DFT results

With r2SCAN+rVV10, we obtain for CsRbTiS₃ in C2/m a bulk over shear modulus of 2.28, a longitudinal sound speed of 3.17 km/s, a transverse sound speed of 1.67 km/s, a mean sound speed of 1.87 km/s, a Debye temperature of 174 K and a minimum lattice thermal conductivity of 0.36 W/(m K).

With DFT (r2SCAN), we obtain for Sr₂PdCu₃Ge₄ in P4̄m2 a wavelength (dip in reflectance) of 430 nm and a reflectance (dip in reflectance) of 25 %.

With DFT (r2SCAN), we obtain for Y₄GaBi in C2/c a Curie temperature of 283 K, a mean field temperature of 477 K, a Curie Weiss temperature of 477 K and a magnon bandwidth of 667 meV.

With r2SCAN with HSE06 band edges, we obtain for Mo₅Si₃ on top of GaN(101̄0) (remark: this method failed its lab check) an electron barrier of 0.98 eV and a hole barrier of 2.17 eV.